{"formula": "Ta5W3", "sg": "P4/mmm", "xc": "EAM (force field)", "volume of the conventional unit cell (Z = 1) [Å³]": 136.6}
{"formula": "MnPdTe4", "sg": "C2/m", "xc": "r²SCAN+rVV10", "volume of the unit cell (12 atoms) [Å³]": 304.4}
{"formula": "HfGe2", "sg": "P6222, #180", "xc": "r²SCAN+rVV10", "volume of the unit cell [Å³]": 156.6, "number of atoms in the cell": 9}
{"formula": "W2O2IBr3", "sg": "P1", "xc": "rVV10", "remark": "doubtful: it relaxed to a cell whose proportions differ from the given one's by over 8%", "cell volume V [Å³]": 183.9, "number of atoms in the cell": 8}
{"formula": "Ru2TiGe", "sg": "Fm-3m, #225", "xc": "DFT (r2SCAN)", "unit-cell volume [Å³]": 220.3, "number of atoms in the cell": 16}
{"formula": "In3BN2P2", "sg": "P-4m2, #115", "xc": "HISS+SOC", "volume of the unit cell (8 atoms) [Å³]": 130.6}
{"formula": "FeSi2", "sg": "I4/mcm", "xc": "PET-OMat-S (machine-learned potential)", "remark": "not the ground state", "cell volume (Z = 4) [Å³]": 149.4}
{"formula": "Cu2HgGeTeS3", "sg": "Cm, #8", "xc": "DFT (r2SCAN)", "cell volume V [Å³]": 350.6, "number of formula units Z": 2}
{"formula": "CaMgAg2", "sg": "C2/m", "xc": "DFT (r2SCAN)", "cell volume [Å³]": 182.9, "number of atoms in the cell": 8}
{"formula": "HgZnTe2", "sg": "Pna21", "xc": "Stillinger-Weber (force field)", "unit cell volume [Å³]": 494.9, "number of atoms in the cell": 16, "volume per atom [Å³]": 30.93}
{"formula": "Mg3Hf4Zr2", "sg": "P-1, #2", "xc": "PET-OMAD-S (machine-learned potential)", "cell volume V [Å³]": 199.8, "number of atoms in the cell": 9, "volume per atom [Å³]": 22.20}
{"formula": "Fr8Te3", "sg": "Pm-3m, #221", "xc": "r²SCAN+rVV10", "unit cell volume (Z = 1) [Å³]": 748.5}
{"formula": "Y6Nb21C26", "sg": "Fm-3m, #225", "xc": "DFT (r2SCAN)", "cell volume [Å³]": 2593, "number of atoms in the cell": 212, "volume per atom [Å³]": 12.23}
{"formula": "ordered TaSi0.5Ge0.5", "sg": "Cmmm, #65", "xc": "OFR2", "unit cell volume [Å³]": 128.1, "number of atoms in the cell": 8}
{"formula": "HfZrPtS6", "sg": "Cm, #8", "xc": "rVV10", "unit cell volume (Z = 2) [Å³]": 391.1, "volume per atom [Å³]": 21.73}
{"formula": "LiRhIn2", "sg": "Fm-3m, #225", "xc": "rSCAN", "cell volume V [Å³]": 271.0, "number of formula units Z": 4}
{"formula": "AlBAs2", "sg": "P-4m2, #115", "xc": "MS2", "cell volume (4 atoms) [Å³]": 72.15}
{"formula": "Ni3RuCo4Si3Ge", "sg": "Pm, #6", "xc": "hybrid DFT (HSE06)", "remark": "doubtful", "volume of the conventional unit cell (12 atoms) [Å³]": 138.7}
{"formula": "CrVTe4", "sg": "P21/c, #14", "xc": "r²SCAN+rVV10", "cell volume (12 atoms) [Å³]": 305.8}
{"formula": "AgIn4AlSe8", "sg": "P-42m, #111", "xc": "MS2", "conventional cell volume (Z = 1) [Å³]": 395.3}
{"formula": "W3SeO12", "sg": "C2, #5", "xc": "MACE-MPA-0 (machine-learned potential)", "volume of the unit cell (Z = 2) [Å³]": 373.7}
{"formula": "ZnGa2Se2S2", "sg": "C2", "xc": "HISS+SOC", "cell volume (Z = 2) [Å³]": 311.1}
{"formula": "TiTaNb2Ni8", "sg": "R3m", "xc": "DFT-PBEsol", "volume of the conventional unit cell (hexagonal axes, Z = 3) [Å³]": 446.1}
{"formula": "Ta3Sn", "sg": "Cmmm, #65", "xc": "hybrid DFT (HSE06)", "unit-cell volume [Å³]": 148.1, "number of atoms in the cell": 8}
{"formula": "MoRu5", "sg": "Cmmm, #65", "xc": "DFT (r2SCAN)", "unit cell volume [Å³]": 166.5, "number of atoms in the cell": 12}
{"formula": "TaNbRu6", "sg": "P4/mmm, #123", "xc": "HISS+SOC", "cell volume [Å³]": 113.1, "number of formula units Z": 1}
{"formula": "GeSe3", "sg": "P21/m, #11", "xc": "r²SCAN+rVV10", "unit cell volume (8 atoms) [Å³]": 197.5, "volume per atom [Å³]": 24.69}
{"formula": "VRh3Zn2", "sg": "P4/mmm, #123", "xc": "DFT (r2SCAN)", "unit cell volume (6 atoms) [Å³]": 80.52}
{"formula": "La5Ag4", "sg": "C2/m, #12", "xc": "DFT (r2SCAN)", "volume of the conventional unit cell (Z = 2) [Å³]": 541.2, "volume per atom [Å³]": 30.06}
{"formula": "La5YSb6", "sg": "C2/m, #12", "xc": "DFT (r2SCAN)", "conventional cell volume [Å³]": 826.2, "number of formula units Z": 2}
{"formula": "MgCd2S3", "sg": "I-4m2, #119", "xc": "PET-OMat-S (machine-learned potential)", "volume of the conventional unit cell (12 atoms) [Å³]": 301.1, "volume per atom [Å³]": 25.09}
{"formula": "Cs2GeTe3O12", "sg": "R-3m", "xc": "DFT (r2SCAN)", "unit cell volume (hexagonal axes) [Å³]": 764.6, "number of formula units Z": 3, "volume per atom [Å³]": 14.16}